Computed values

Q: What does PET-OMat-S (machine-learned potential) give for Si4C (R3m)?
A: The cell volume (hexagonal axes, 30 atoms) is 480.6 Å³.

Q: What does GGA-PBEsol give for Cs2KOI (P4/mmm)?
A: The cell volume (5 atoms) is 180.9 Å³ and the volume per atom is 36.18 Å³.

Task: estimate the r²SCAN result for Ba4As2Se (Cc).
Answer: cell volume 993.7 Å³ and number of formula units Z 4

Q: What does MACE-MPA-0 (machine-learned potential) give for ordered Al0.5Ga0.5N (R3m)?
A: The cell volume (hexagonal axes, 12 atoms) is 133.9 Å³ and the volume per atom is 11.16 Å³.

Q: What does SG4 give for HgZn2SSe2 (P1)?
A: The cell volume (6 atoms) is 138.9 Å³.

Q: What does GGA-PBEsol give for Pb2Si4C3Ge3 (Cm)?
A: The cell volume is 440.8 Å³, the number of atoms in the cell is 24 and the volume per atom is 18.37 Å³.

Q: What does HSE06 give for Ba2GaNbO6 (Fm-3m)?
A: The cell volume (Z = 4) is 520.0 Å³.

Task: estimate the PET-OMat-S (machine-learned potential) result for LuIrSi3 (I4mm).
Answer: cell volume 168.5 Å³ and number of atoms in the cell 10

Q: What does r²SCAN give for Ba3Rh4Sn4 (I-43m)?
A: The cell volume is 563.9 Å³ and the number of atoms in the cell is 22.

Q: What does GGA-PBE give for SrCaCu2Se4 (P4/mmm)?
A: The cell volume (8 atoms) is 195.7 Å³.

Task: estimate the r²SCAN result for Sr2Pd6GaSi (C2/m).
Answer: cell volume 408.6 Å³, number of formula units Z 2 and volume per atom 20.43 Å³

Q: What does GGA-PBEsol give for Cr2Co3Sn2 (R3m)?
A: The cell volume (hexagonal axes) is 293.1 Å³, the number of formula units Z is 3 and the volume per atom is 13.96 Å³.

Q: What does r2SCAN+rVV10 give for C5H12Se4 (I-4)?
A: The cell volume is 521.7 Å³ and the number of atoms in the cell is 42.

Task: estimate the PET-OMAD-S (machine-learned potential) result for Ni6ZnCdO14 (R3).
Answer: cell volume (hexagonal axes, 66 atoms) 702.3 Å³

Task: estimate the r²SCAN result for LuMgAu2 (Fm-3m).
Answer: cell volume (16 atoms) 313.8 Å³

Q: What does SevenNet-l3i5 (machine-learned potential) give for spinel CuCo2Se4?
A: The cell volume is 1010 Å³, the number of formula units Z is 8 and the volume per atom is 18.04 Å³.